Within DFT (r2SCAN), the 193Ir Mössbauer spectrum of intermetallic La8NiIr3Au4 (space group No. 166) is found to have a δ(Ir) relative to metallic Ir of 3.68 mm/s.

Within DFT (r2SCAN), the 193Ir Mössbauer spectrum of intermetallic Ba3Ir2Ga3 (space group No. 63) is found to have a δ(Ir) relative to metallic Ir of 1.08 mm/s.

The 193Ir Mössbauer spectrum of SrIr4Ge6 (space group I-42m) was studied in DFT (r2SCAN), where its δ(Ir) relative to metallic Ir equals -0.31 mm/s.

The 193Ir Mössbauer spectrum of intermetallic Hf2Rh5Ir (space group No. 55) was studied in DFT (r2SCAN), where its δ(Ir) relative to metallic Ir equals 0.94 mm/s.

The 193Ir Mössbauer spectrum of strontium iridium palladium antimonide (Sr2IrPd3Sb4) (space group No. 115) was studied in DFT (r2SCAN), where its δ(Ir) relative to metallic Ir equals -0.74 mm/s.

Within DFT (r2SCAN), the 193Ir Mössbauer spectrum of platinum iridium oxide (Pt3IrO8) (space group No. 186) is found to have a δ(Ir) relative to metallic Ir of -1.23 mm/s.

Within DFT (r2SCAN), the 193Ir Mössbauer spectrum of HgIrP2O8 (space group No. 12) is found to have a δ(Ir) relative to metallic Ir of -1.61 mm/s.

The 193Ir Mössbauer spectrum of rhodium iridium oxide (Rh2IrO6) (space group No. 136) was studied in DFT (r2SCAN), where its δ(Ir) relative to metallic Ir equals -0.27 mm/s.